Computed values

Within r2SCAN, spinel CoCr2O4 is found to have a unit cell volume (56 atoms) of 576.8 Å³ and a volume per atom of 10.30 Å³.
Within MACE-MPA-0+D3(BJ) (machine-learned potential), GeO2 (P6422) is found to have a volume of the unit cell of 148.7 Å³ and a number of formula units Z of 3.
Within PET-OMat-S (machine-learned potential), Cu6Si (P4/mmm) is found to have a unit cell volume of 89.74 Å³, a number of formula units Z of 1 and a volume per atom of 12.82 Å³.
Ti3V2C5 (C2/m) was studied in r2SCAN, where its cell volume V equals 191.9 Å³ and its number of formula units Z equals 2.
In3BSbAs3 (R3m) was studied in r2SCAN, where its volume of the unit cell (hexagonal axes) equals 623.4 Å³ and its number of formula units Z equals 3.
Within r2SCAN, LaEuAs (I4/mmm) is found to have a cell volume of 350.0 Å³, a number of formula units Z of 4 and a volume per atom of 29.17 Å³.
LaAlSiS5 (Pna21) was studied in r2SCAN+rVV10, where its unit cell volume (32 atoms) equals 684.5 Å³.
Ga6P3As2Sb (P1) was studied in MACE-MPA-0+D3(BJ) (machine-learned potential), where its volume of the conventional unit cell (Z = 1) equals 267.6 Å³.
Sc3SnTe2 (Immm) was studied in r2SCAN, where its volume of the conventional unit cell (Z = 2) equals 307.5 Å³ and its volume per atom equals 25.62 Å³.
SnHfSiO6 (P1) was studied in PBEsol, where its unit cell volume equals 139.5 Å³ and its number of atoms in the cell equals 9.
Within PBEsol, Cs2RuF6 (P-3m1) is found to have a cell volume of 165.8 Å³ and a number of formula units Z of 1.
Within SevenNet-l3i5 (machine-learned potential), YIrPO (P4/nmm) is found to have a volume of the unit cell (Z = 2) of 124.7 Å³.
Within LDA, SrMgZn2Si2 (P-3m1) is found to have a unit-cell volume of 112.5 Å³ and a number of atoms in the cell of 6.
KPb2Cl5 (P21/c) was studied in B3LYP, where its conventional cell volume equals 1068 Å³ and its number of formula units Z equals 4.
Si4OCl4 (Pm) was studied in r2SCAN+D4, where its cell volume (Z = 1) equals 219.3 Å³ and its volume per atom equals 24.37 Å³.
Pb2NbSnO6 (P4/mmm) was studied in PBEsol, where its unit cell volume equals 135.5 Å³ and its number of formula units Z equals 1.
BaCo2Si (P63/mmc) was studied in PBEsol, where its cell volume V equals 154.9 Å³ and its number of atoms in the cell equals 8.
Within r2SCAN, CoGa2Al6 (P-62m) is found to have a unit cell volume (Z = 1) of 140.8 Å³ and a volume per atom of 15.64 Å³.
Zr4Ni5Au3Sn4 (P-43m) was studied in r2SCAN+rVV10, where its unit cell volume (Z = 1) equals 270.6 Å³.
CrTi3O8 (Cmmm) was studied in HSE06, where its unit cell volume equals 241.0 Å³ and its number of formula units Z equals 2.
Within PBEsol, Cs2MnF4 (I4/mmm) is found to have a volume of the unit cell of 272.4 Å³ and a number of atoms in the cell of 14.
CaBe2N2 (P4/mbm) was studied in r2SCAN, where its unit-cell volume equals 107.6 Å³ and its number of formula units Z equals 2.
Within r2SCAN, SnSb3 (R-3m) is found to have a unit cell volume (hexagonal axes) of 740.4 Å³ and a number of atoms in the cell of 24.
Al3CoN (R3m) was studied in PET-OMat-S (machine-learned potential), where its volume of the conventional unit cell (hexagonal axes, 15 atoms) equals 194.8 Å³.
Within LDA, AlB2-type VB2 (P6/mmm) is found to have a volume of the conventional unit cell (Z = 1) of 22.45 Å³.
Fe8N (I4/mmm) was studied in r2SCAN, where its unit cell volume equals 201.9 Å³ and its number of formula units Z equals 2.
Within r2SCAN+D3(BJ), In2SbI (P63mc) is found to have a unit cell volume of 323.0 Å³, a number of atoms in the cell of 8 and a volume per atom of 40.37 Å³.
Sr2MnMoO5 (Ima2) was studied in r2SCAN+U, where its unit-cell volume equals 518.0 Å³ and its number of formula units Z equals 4.
Within Stillinger-Weber (force field), CdS (P42/mnm) is found to have a volume of the unit cell (Z = 4) of 218.5 Å³.
Zr4C3As (P63/mmc) was studied in r2SCAN, where its volume of the conventional unit cell (16 atoms) equals 235.8 Å³ and its volume per atom equals 14.74 Å³.
La4Th (I4/m) was studied in r2SCAN+rVV10, where its unit cell volume equals 345.1 Å³ and its number of formula units Z equals 2.
Within PBE, HfZr2O6 (C2) is found to have a unit cell volume (18 atoms) of 456.2 Å³ and a volume per atom of 25.35 Å³.